Nb1 Pd3 in P63/mmc, (0001) face / r2SCAN / specific surface energy: 1.78 J m⁻²
Ce1 Cs1 S2 in P63/mmc / r2SCAN+rVV10 / Nv at 300 K: 2.3e+21 per cm³ / spacing between the uppermost valence band and the next one of like spin: 0.00 eV / absolute VBM↑–VBM↓ separation: 2.11 eV
I41/a SrWO4(101) on Pmc21 AlInN2(010) [wurtzite (10-10)] / r2SCAN+rVV10 with HSE06 band edges / hole barrier from the film into the substrate: -2.23 eV / electron barrier from the substrate into the film: 1.20 eV
PdS2/SnSe2 vdW heterojunction / r2SCAN+rVV10 / E_bind: 14.16 meV/Å^2 / interlayer distance: 3.314 Å / interface dipole Δ: -0.01 eV
As2 O8 Sr1 Zn2 in P21/c / r2SCAN / first-order pressure coefficient of the electronic gap: 29.0 meV/GPa / calculated bandgap volume deformation potential αV: -1.78 eV / calculated logarithmic volume derivative of the minimum direct bandgap: -1.78 eV / bulk modulus of elasticity: 61.6 GPa
Li2 O4 Rb2 Th1 in C2/m / PBEsol (remark: without LO-TO splitting) / ω_max(Γ): 566 cm⁻¹
Ni2RhSi4 in R-3m / r2SCAN / rigidity modulus: 71.8 GPa / Young's modulus E: 190 GPa / negative ratio of transverse to axial strain: 0.32 / D_calc: 5.91 g cm⁻³ / bulk modulus of elasticity: 178 GPa / universal anisotropy index A^U: 1.9
CoSnSb in Pmn21 / r2SCAN / formation energy per atom: 0.04 eV atom⁻¹
TiPt5 in Cmmm / r2SCAN / real part of the dielectric function at 633 nm: -3.0 / imaginary part of the dielectric function at 633 nm: 45
K2Ca2BiAs in P4mm, +0.75% biaxial strain in the (001) plane / r2SCAN / a-axis length: 5.280 Å / unit-cell parameter c: 8.031 Å / D_calc: 3.279 g cm⁻³ / average nearest-neighbor distance: 3.179 Å / minimum distance from Bi to its nearest neighbors: 3.185 Å / d_max from Bi to its first coordination shell: 3.442 Å
magnesium pyrovanadate (Mg2V2O7) in C2/m / r2SCAN / C11: 145 GPa / C12: 83.7 GPa / C13: 95.7 GPa / C22: 156 GPa / C23: 96.2 GPa / C33: 200 GPa
Br6 Cs1 Na1 Pt1 in P312 / r2SCAN+rVV10 / principal component of the electric field gradient at the cesium site: -5.55 ×10²¹ V/m² / asymmetry parameter of the electric field gradient at Cs: 0.00 / modulus of the cesium nuclear quadrupole coupling e²Qq/h: 0.461 MHz / maximum cesium nuclear quadrupole resonance (NQR) frequency: 0.099 MHz / principal component of the electric field gradient at the sodium site: 0.45 ×10²¹ V/m² / asymmetry parameter of the electric field gradient at Na: 0.00
Al2 Mn1 Si1 in P63/mmc / r2SCAN / rigidity modulus: 85.1 GPa / Young's modulus E: 210 GPa / negative ratio of transverse to axial strain: 0.23 / D_calc: 4.17 g cm⁻³ / bulk modulus of elasticity: 131 GPa / universal anisotropy index A^U: 0.22
cubic Co2MnGa(100)/tetragonal Ba2ZnN2(001) stack / r2SCAN+rVV10 (remark: this method failed a lab check: work of separation) / work of separation per unit area: 0.904 J m⁻²
Ca1 Zn5 in P6/mmm, (0001) face, CaZn2 termination above 3 Zn / r2SCAN / electron work function: 4.01 eV
trigonal HfTe2(0001) contact to cubic AlAs(110) / r2SCAN+rVV10 with HSE06 band edges (remark: this method failed a lab check: a barrier's change between two metals on one substrate) / Ec − EF at the interface: 1.07 eV / EF − Ev at the interface: 0.909 eV
Ag3CdF7 in Cm / HSE06 / calculated energy band gap: 0.47 eV
Ni2(AsO4)Cl in I41/amd / r2SCAN / D_calc: 4.55 g cm⁻³ / energy relative to competing phases: 88 meV atom⁻¹ / crystal binding energy relative to isolated atoms: 4.29 eV atom⁻¹
Cu2 Mg1 S4 Sb1 in I-42m, neutral magnesium monovacancy, 32-atom cell / v2-sregTM / near-Fermi-level density of states (DOS, window half-width ≈ 0.4 eV): 0.249 states/eV per atom
Ga2TeS2 in Cc, Mg on Ga's site, site 4a at 0.15 0.41 0.48 / r2SCAN+rVV10 with HSE06 band edges (remark: further charges may be stable) / zero-phonon transition energy for electron capture by the q = 0 defect: 2.01 eV / Franck-Condon shift dFC for capture of an electron by a center of charge 0: 0.35 eV / mean energy of the phonons coupled to electron capture by a center of charge 0: 30 meV / lower limit on the Huang–Rhys factor for electron capture by a center of charge 0: 11.7 / classical barrier height Eb for radiationless electron capture at defect charge 0: 1.97 eV / luminescence band maximum for radiative capture of an electron by the defect with charge 0: 1.66 eV
Bi3In5S12 in C2/m / r2SCAN / C11: 60.9 GPa / C12: 24.5 GPa / C13: 29.3 GPa / C22: 107 GPa / C23: 34.7 GPa / C33: 82.0 GPa
Ba1 Pt5 in P6/mmm / r2SCAN / Fermi-level density of states: 0.50 per eV per atom
Co2 In1 Y6 in Immm / r2SCAN / product of resistivity and electron mean free path along the least favourable axis: 56.1 ×10⁻¹⁶ Ω m² / degree of spin polarization of the current: 21 %
tritin octafluoride (Sn3F8) in P21/c, oxygen on the fluorine site, site 4e at 0.31 0.04 0.14 / DD-RSH-CAM / E(+/-) - E_VBM: 2.44 eV / E_CBM - E(+/-): 3.73 eV
B4 Ca2 Co2 Ir1 Rh2 in Fmmm / r2SCAN / magnetization M: 0.00 Bohr magnetons per atom
ilmenite TiFeO3 in R-3 / PBEsol / wavenumber of the lowest-lying optical phonon at the Brillouin zone centre (negative if imaginary): 155.3 cm⁻¹
Ge4 Pt3 Rh1 Y2 in P-4m2 / r2SCAN / unscreened Drude plasma energy: 4.46 eV / minimum Drude plasma frequency over polarization directions: 4.22 eV / lowest plasmon energy ħω_pl: 17.07 eV / plasmonic quality factor −ε1/ε2 at 633 nm: 0.24 / solar absorptance αs (opaque): 44 % / T_vis of a 10 nm film: 32 %
Li3 Sc2 Se6 U1 in C2/m / r2SCAN / energy above the hull (EAH): 21 meV atom⁻¹ / crystal binding energy relative to isolated atoms: 4.52 eV atom⁻¹ / D_calc: 5.17 g cm⁻³ / formation enthalpy with spin-orbit coupling: -1.723 eV atom⁻¹
ordered MgSiAs0.5P1.5 in C2 / strained cells' levels (r2SCAN, without spin-orbit coupling) / hole deformation potential Ξh: 1.9 eV
La4 O7 S3 Si2 in I41/amd, vanadium on the lanthanum site, site 16h at 0 0.01 0.34 / r2SCAN with HSE06 band edges (remark: further charges may be stable) / number of unpaired electrons (q = +1): 1 / number of unpaired electrons (q = 0): 2 / number of unpaired electrons (q = -1): 3 / number of unpaired electrons (q = -3): 5
zirconium trialuminide (ZrAl3) in Pmmn / r2SCAN / real part of the dielectric function at 633 nm: 9.2 / imaginary part of the dielectric function at 633 nm: 24
molybdenite (molybdenum(IV) sulfide) in P63/mmc, defect pair of fluorine on the sulfur site and a sulfur monovacancy / HSE06 (remark: F_S–v_S(+1) has its parts in two layers; shallow levels aren't counted) / upper limit of the stable charge-state range: 1 e